Computed values

rhombohedral Na3Tl3CoO8 (R-3m, No. 166)
functional: DFT-r2SCAN
main component Vzz of the EFG tensor at Co: 12.7 ×10²¹ V/m²
Co quadrupolar asymmetry parameter ηQ: 0.00
absolute value of the nuclear quadrupole coupling constant of cobalt: 129 MHz
position of the highest-frequency peak in the cobalt NQR spectrum: 27.6 MHz

monoclinic La3Ni2Cu4 (C2/m, No. 12)
functional: DFT-r2SCAN
main component Vzz of the EFG tensor at Ni: 4.36 ×10²¹ V/m²
Ni quadrupolar asymmetry parameter ηQ: 0.32
absolute value of the nuclear quadrupole coupling constant of nickel: 17.1 MHz
position of the highest-frequency peak in the nickel NQR spectrum: 8.69 MHz

triclinic C14H24LiP (P-1, No. 2)
functional: r²SCAN+rVV10
main component Vzz of the EFG tensor at Li: -0.28 ×10²¹ V/m²
Li quadrupolar asymmetry parameter ηQ: 0.02
absolute value of the nuclear quadrupole coupling constant of lithium: 0.268 MHz
position of the highest-frequency peak in the lithium NQR spectrum: 0.134 MHz
main component Vzz of the EFG tensor at P: -3.66 ×10²¹ V/m²
P quadrupolar asymmetry parameter ηQ: 0.15

CaNiIO6 (P312)
functional: DFT-r2SCAN
main component Vzz of the EFG tensor at Ca: -2.16 ×10²¹ V/m²
Ca quadrupolar asymmetry parameter ηQ: 0.17
absolute value of the nuclear quadrupole coupling constant of calcium: 2.13 MHz
position of the highest-frequency peak in the calcium NQR spectrum: 0.454 MHz
main component Vzz of the EFG tensor at Ni: -9.07 ×10²¹ V/m²
Ni quadrupolar asymmetry parameter ηQ: 0.89